Sr3InP3 (Pnma, no. 62) (calculated at 600 K) was studied in r2SCAN+rVV10, where its median mean free path of heat-carrying phonons equals 11 nm, its v_median of heat-carrying phonons equals 2.1 km/s and its median phonon lifetime (heat-carrying modes) equals 5.4 ps.
NASICON-type CsHf2(PO4)3 (calculated at 600 K) was studied in r2SCAN, where its median mean free path of heat-carrying phonons equals 5.4 nm, its v_median of heat-carrying phonons equals 2.6 km/s and its median phonon lifetime (heat-carrying modes) equals 2.6 ps.
SrAsO3 (P1) (at 300 K) was studied in r2SCAN, where its median mean free path of heat-carrying phonons equals 10 nm, its v_median of heat-carrying phonons equals 2.2 km/s and its median phonon lifetime (heat-carrying modes) equals 4.1 ps.
Ca2GaGeN (P21/m, no. 11) (calculated at 300 K) was studied in r2SCAN, where its median mean free path of heat-carrying phonons equals 43 nm, its v_median of heat-carrying phonons equals 2.9 km/s and its median phonon lifetime (heat-carrying modes) equals 13 ps.
SrZnAs2O7 (P21/c, no. 14) (calculated at 300 K) was studied in r2SCAN, where its median mean free path of heat-carrying phonons equals 24 nm, its v_median of heat-carrying phonons equals 2.4 km/s and its median phonon lifetime (heat-carrying modes) equals 7.4 ps.
Within r2SCAN, ZnMnGa4S8 (C2, no. 5) (calculated at 300 K) is found to have a median mean free path of heat-carrying phonons of 140 nm, a v_median of heat-carrying phonons of 2.7 km/s and a median phonon lifetime (heat-carrying modes) of 48 ps.
BaMgB2O5 (P21/c) (at 600 K) was studied in r2SCAN, where its median mean free path of heat-carrying phonons equals 7.4 nm, its v_median of heat-carrying phonons equals 2.3 km/s and its median phonon lifetime (heat-carrying modes) equals 2.4 ps.
UNCl (P4/nmm, no. 129) (calculated at 300 K) was studied in r2SCAN, where its median mean free path of heat-carrying phonons equals 9.4 nm, its v_median of heat-carrying phonons equals 2.4 km/s and its median phonon lifetime (heat-carrying modes) equals 5.3 ps.
orthorhombic NiSe2 (calculated at 300 K) was studied in r2SCAN, where its median mean free path of heat-carrying phonons equals 26 nm, its v_median of heat-carrying phonons equals 2.3 km/s and its median phonon lifetime (heat-carrying modes) equals 12 ps.
Within r2SCAN+rVV10, ScInTe3 (Cmc21, no. 36) (calculated at 300 K) is found to have a median mean free path of heat-carrying phonons of 53 nm, a v_median of heat-carrying phonons of 1.6 km/s and a median phonon lifetime (heat-carrying modes) of 29 ps.
Within r2SCAN, Hf5Si4 (P41212) (at 600 K) is found to have a median mean free path of heat-carrying phonons of 63 nm, a v_median of heat-carrying phonons of 2.8 km/s and a median phonon lifetime (heat-carrying modes) of 19 ps.
Within r2SCAN, K2Zn3O4 (C2/c, no. 15) (calculated at 300 K) is found to have a median mean free path of heat-carrying phonons of 14 nm, a v_median of heat-carrying phonons of 2.3 km/s and a median phonon lifetime (heat-carrying modes) of 6.1 ps.
Within r2SCAN, Y2PdO4 (Pbca, no. 61) (calculated at 300 K) is found to have a median mean free path of heat-carrying phonons of 22 nm, a v_median of heat-carrying phonons of 3.0 km/s and a median phonon lifetime (heat-carrying modes) of 6.9 ps.
Within r2SCAN+rVV10, AgGaSe2 (P-4m2, no. 115) (calculated at 300 K) is found to have a median mean free path of heat-carrying phonons of 6.3 nm, a v_median of heat-carrying phonons of 1.9 km/s and a median phonon lifetime (heat-carrying modes) of 2.7 ps.
Within r2SCAN, Nb3O7F (Cm) (at 300 K) is found to have a median mean free path of heat-carrying phonons of 15 nm, a v_median of heat-carrying phonons of 3.3 km/s and a median phonon lifetime (heat-carrying modes) of 3.7 ps.
Within r2SCAN, InPO4 (Pnma, no. 62) (calculated at 300 K) is found to have a median mean free path of heat-carrying phonons of 33 nm, a v_median of heat-carrying phonons of 3.0 km/s and a median phonon lifetime (heat-carrying modes) of 11 ps.
TbRhO3 (Pnma, no. 62) (calculated at 300 K) was studied in r2SCAN, where its median mean free path of heat-carrying phonons equals 24 nm, its v_median of heat-carrying phonons equals 2.7 km/s and its median phonon lifetime (heat-carrying modes) equals 7.4 ps.
double perovskite Ca2MnWO6 (calculated at 600 K) was studied in r2SCAN+U, where its median mean free path of heat-carrying phonons equals 11 nm, its v_median of heat-carrying phonons equals 3.0 km/s and its median phonon lifetime (heat-carrying modes) equals 2.9 ps.
Within r2SCAN+rVV10, TlGdS2 (R-3m, no. 166) (calculated at 300 K) is found to have a median mean free path of heat-carrying phonons of 12 nm, a v_median of heat-carrying phonons of 1.9 km/s and a median phonon lifetime (heat-carrying modes) of 6.2 ps.
Within r2SCAN, GaAlAsP (R3m, no. 160) (calculated at 600 K) is found to have a median mean free path of heat-carrying phonons of 120 nm, a v_median of heat-carrying phonons of 3.2 km/s and a median phonon lifetime (heat-carrying modes) of 36 ps.
CaMg2Ti2O7 (Cmc21, no. 36) (calculated at 600 K) was studied in r2SCAN, where its median mean free path of heat-carrying phonons equals 9.2 nm, its v_median of heat-carrying phonons equals 4.2 km/s and its median phonon lifetime (heat-carrying modes) equals 1.8 ps.